Computed values

Heusler Ru2TiAl (Fm-3m) / r2SCAN / bulk modulus 226 GPa
GaIn4P2Sb3 (R3m, rhombohedral) / r2SCAN / energy of formation -0.24 eV/atom
AlPt5Mg4 (P4/mmm, tetragonal) / PET-OMAD-S (machine-learned potential) / elastic constant C44 80.00 GPa / Poisson's ratio (Hill average) 0.302 / longitudinal speed of sound in a polycrystal 4.261 km/s / transverse speed of sound in a polycrystal 2.270 km/s / elastic Debye temperature 305.2 K
La3CrAl3Ge2 (P-62m) / r2SCAN / nearest neighbours (Cr–Al) 2.80 Å / nearest neighbours (Al–Ge) 2.88 Å / nearest neighbours (La–Cr) 2.97 Å
SnSr2 (Pnma, orthorhombic), absolute temperature 300 K / r2SCAN / lattice thermal conductivity within one 100 nm grain (a) 0.86 W/(m K) / lattice thermal conductivity within one 100 nm grain (b) 0.88 W/(m K) / lattice thermal conductivity within one 100 nm grain (c) 0.85 W/(m K)
Ni2SbTe (Pbcm, orthorhombic) / r2SCAN / mean Bader charge (Ni) -0.06 e / mean Bader charge (Sb) 0.20 e / mean Bader charge (Te) -0.09 e
RbAuF4 (I4/mcm), electrons / r²SCAN+SOC (remark: The electrons are so heavy that they may hop rather than move in bands, which the calculation assumes) / highest power factor over relaxation time (300 K) 8.6 ×10¹⁰ W/(m K² s) / highest power factor over relaxation time (600 K) 7.5 ×10¹⁰ W/(m K² s) / highest power factor over relaxation time (900 K) 5.8 ×10¹⁰ W/(m K² s)
a-Se40Sb29Ge21In10 / r²SCAN+rVV10 (remark: a learned potential made the glass) / density 5.443 g/cm³ / Young's modulus 31.082 GPa / mean coordination 3.163 / mean bond length 2.666 Å / formation energy -0.149 eV/atom
GaSn2Ti3Zr3 (P-62m, hexagonal) / HISS+SOC / density of states within about 0.2 eV of the Fermi level 0.522 states/eV per atom
Pd3Sr2Si (R-3m, rhombohedral) / r2SCAN / volume 19.9 Å³/atom
MgKSb (P4/nmm, tetragonal), absolute temperature 300 K / r²SCAN+rVV10 / lattice thermal conductivity within one 100 nm grain (a) 3.8 W/(m K) / lattice thermal conductivity within one 100 nm grain (b) 3.8 W/(m K) / lattice thermal conductivity within one 100 nm grain (c) 1.3 W/(m K)
Al3Li4Ge3O12Br (P-43n, cubic) / r2SCAN / elastic constant (C11) 81.6 GPa / elastic constant (C12) 42.7 GPa / elastic constant (C44) 40.3 GPa